DFT results

* rhodium vanadium telluride RhVTe4 (P2/m): r2SCAN+rVV10 size of the spin moment per vanadium atom with spin-orbit interaction included 1.75 Bohr magnetons
* lead cadmium ruthenium oxide Pb2CdRuO6 (P2_1/c): DFT (r2SCAN) size of the spin moment per ruthenium atom with spin-orbit interaction included 1.20 Bohr magnetons, total spin magnetic moment with spin-orbit coupling 1.99 μB per formula unit